Calculations on Cu2InAlSeS3 in P1 with DFT-r2SCAN yield an isochoric molar heat capacity at 50 K of 56.8 J/(mol K), an isochoric molar heat capacity at 100 K of 109.6 J/(mol K), an isochoric molar heat capacity at 200 K of 162.4 J/(mol K), an isochoric molar heat capacity at 298 K of 180.0 J/(mol K), an isochoric molar heat capacity at 600 K of 194.4 J/(mol K) and an isochoric molar heat capacity at 1000 K of 197.6 J/(mol K). With r2SCAN+rVV10, we obtain for rhombohedral Bi₂SnTe₄ in R3̄m an isochoric molar heat capacity at 50 K of 112.0 J/(mol K), an isochoric molar heat capacity at 100 K of 154.0 J/(mol K), an isochoric molar heat capacity at 200 K of 169.4 J/(mol K), an isochoric molar heat capacity at 298 K of 172.2 J/(mol K), an isochoric molar heat capacity at 600 K of 174.3 J/(mol K) and an isochoric molar heat capacity at 1000 K of 174.3 J/(mol K). Calculations on orthorhombic Mg₃B₂N₄ in Ccce with PET-MAD, harmonic, at constant volume, on a structure that the potential relaxed and DFT didn't yield a harmonic vibrational heat capacity at T = 298 K using a machine-learning force field (MLFF) of 147.6 J/(mol K). With DFT-r2SCAN, we obtain for orthorhombic Zr₂RhGe in Pmc2₁ a ΔE_hull of 45 meV per atom, a cohesive energy Ec of 6.04 eV per atom, a DOS at EF of 0.81 per eV per atom, a bare electronic specific heat coefficient γ of 7.68 mJ/(mol K²) and a ρ_calc of 7.92 g/cm³.